DFT results

F6 Na1 Rb2 Ti1 (Immm) by r2SCAN+U → local magnetic moment on Ti 0.72 μB
Cu2MnAlSe4 (I-42m) by r2SCAN meta-GGA → local magnetic moment on Cu -0.17 μB, local magnetic moment on Mn 4.14 μB, local magnetic moment on Se -0.05 μB
Gd1 K1 O7 P2 (C2) by r2SCAN meta-GGA → local magnetic moment on Gd 6.85 μB
Ni6 Rh1 V1 (Amm2) by r2SCAN meta-GGA → local magnetic moment on V -0.75 μB, local magnetic moment on Rh 0.42 μB
Ba2MgRh (R3m) by r2SCAN+rVV10 → local magnetic moment on Rh 0.06 μB
Rb3MoF8 (Cmc21) by r2SCAN+U → local magnetic moment on Mo 0.57 μB
Co4 Zn1 Zr1 (F4̄3m) by r2SCAN meta-GGA → local magnetic moment on Zr -0.40 μB, local magnetic moment on Co 1.68 μB, local magnetic moment on Zn -0.04 μB
Co1 F8 Na5 (Cmmm) by r2SCAN+U → local magnetic moment on Co 3.14 μB